formula; space group; theory; result
alpha-elemental tin; -; PET-OMAD-S (machine-learned potential); "volume of the unit cell 278.3 Å³; number of atoms in the cell 8"
CsZn₄P₃; R-3m; r2SCAN+rVV10; volume of the unit cell (hexagonal axes, 24 atoms) 504.7 Å³
α-niobium(IV) oxide; -; r2SCAN+rVV10; "volume of the unit cell 1121 Å³; number of atoms in the cell 96"
YSc₄GaN₆; P3m1; PET-OMat-S+D3(BJ) (machine-learned potential); volume of the unit cell (Z = 1) 137.4 Å³
Cs₂Mg₂SnTe₄; C2/m; r²SCAN; volume of the unit cell (Z = 2) 696.4 Å³
CsNbI₃; P6₃/mmc; HSE; "volume of the unit cell 412.3 Å³; number of formula units Z 2"
Mo₃PtB₄; Pmmm; PET-OMat-S (machine-learned potential); "volume of the unit cell (8 atoms) 83.66 Å³; volume per atom 10.46 Å³"
MgZn₂S₃; Cmc2₁; MACE-MPA-0 (machine-learned potential); "volume of the unit cell 508.7 Å³; number of atoms in the cell 24; volume per atom 21.20 Å³"
K2AgSb; Cmcm; r2SCAN+rVV10; volume of the unit cell (16 atoms) 533.3 Å³
ZrSnO₄; I4₁/amd; PET-OMAD-S (machine-learned potential); volume of the unit cell (Z = 4) 313.6 Å³
V₆ReMn; Cmmm; GGA-PBEsol; "volume of the unit cell (16 atoms) 203.4 Å³; volume per atom 12.71 Å³"
Ga₂O₃ (gallia); R-3; CHGNet 0.3.0+D3(BJ) (machine-learned potential); volume of the unit cell (hexagonal axes, 30 atoms) 310.4 Å³
L12 Ni₃Pt; -; SCAN; volume of the unit cell (4 atoms) 46.36 Å³
CrWSi₄; F222; HSE; volume of the unit cell (24 atoms) 300.0 Å³
CsKTl₂Se₄; I4; GGA-PBEsol; "volume of the unit cell 1471 Å³; number of formula units Z 6"
RbBiCl₂F₂; P2₁/m; r2SCAN+rVV10; "volume of the unit cell (Z = 2) 304.9 Å³; volume per atom 25.41 Å³"